Within RPA, on RPBE's structures, the (0001) surface of Ce2Ni3Ru3B4 (P6/mmm) (sites: 2) is found to have a CO adsorption energy E_ads calculated within the random-phase approximation (RPA) of -2.67 eV.